{"formula": "CsKAuH3", "sg": "P63/mmc, No. 194", "xc": "r²SCAN", "field gradient Vzz (Cs) [×10²¹ V/m²]": 9.24, "field gradient's asymmetry (Cs)": 0.00, "quadrupole coupling size (Cs) [MHz]": 0.766, "highest NQR line (Cs) [MHz]": 0.164, "field gradient Vzz (K) [×10²¹ V/m²]": 0.27, "field gradient's asymmetry (K)": 0.00}
{"formula": "VMnFe6", "sg": "Pm-3", "xc": "r²SCAN", "field gradient Vzz (V) [×10²¹ V/m²]": 0.00, "field gradient Vzz (Mn) [×10²¹ V/m²]": 0.00, "field gradient Vzz (Fe) [×10²¹ V/m²]": -4.28, "field gradient's asymmetry (Fe)": 0.69}
{"formula": "KYCdTe3", "sg": "Cmcm, No. 63", "xc": "r2SCAN+rVV10", "field gradient Vzz (Cd) [×10²¹ V/m²]": -4.60, "field gradient's asymmetry (Cd)": 0.65}
{"formula": "MgRhIn", "sg": "P42/mmc", "xc": "r²SCAN", "field gradient Vzz (Mg) [×10²¹ V/m²]": 3.37, "field gradient's asymmetry (Mg)": 0.63, "quadrupole coupling size (Mg) [MHz]": 16.2, "highest NQR line (Mg) [MHz]": 4.56, "field gradient Vzz (Rh) [×10²¹ V/m²]": -7.94, "field gradient's asymmetry (Rh)": 0.00}
{"formula": "IrPSeS3", "sg": "C2/m", "xc": "r2SCAN+rVV10", "field gradient Vzz (P) [×10²¹ V/m²]": 2.94, "field gradient's asymmetry (P)": 0.84, "field gradient Vzz (Se) [×10²¹ V/m²]": 32.1, "field gradient's asymmetry (Se)": 0.50}
{"formula": "LiMn5Cl12", "sg": "C2/m", "xc": "r2SCAN+U+rVV10", "field gradient Vzz (Li) [×10²¹ V/m²]": 0.035, "field gradient's asymmetry (Li)": 0.28, "quadrupole coupling size (Li) [MHz]": 0.033, "highest NQR line (Li) [MHz]": 0.017}
{"formula": "K2Ag2GeSe4", "sg": "Fddd, No. 70", "xc": "r2SCAN+rVV10", "field gradient Vzz (Ge) [×10²¹ V/m²]": -1.12, "field gradient's asymmetry (Ge)": 0.11, "quadrupole coupling size (Ge) [MHz]": 5.30, "highest NQR line (Ge) [MHz]": 0.883, "field gradient Vzz (Se) [×10²¹ V/m²]": 29.7, "field gradient's asymmetry (Se)": 0.75}
{"formula": "MnRhVSe4", "sg": "P1, No. 1", "xc": "r²SCAN", "field gradient Vzz (V) [×10²¹ V/m²]": -5.14, "field gradient's asymmetry (V)": 0.52, "quadrupole coupling size (V) [MHz]": 6.47, "highest NQR line (V) [MHz]": 1.35}